Computed values

DFT-PBEsol run on YPdAlSi2 (I-4m2) finished: cell volume V = 166.7 Å³, number of formula units Z = 2, volume per atom = 16.67 Å³
MACE-MPA-0 (machine-learned potential) run on Pt3Au (C2/c) finished: cell volume V (16 atoms) = 258.8 Å³, volume per atom = 16.17 Å³
MACE-MPA-0 (machine-learned potential) run on Co2Fe3 (C2/m) finished: cell volume V (10 atoms) = 116.9 Å³
DFT-PBEsol run on Pt3ZnPbSb (Amm2) finished: cell volume V = 464.9 Å³, number of atoms in the cell = 24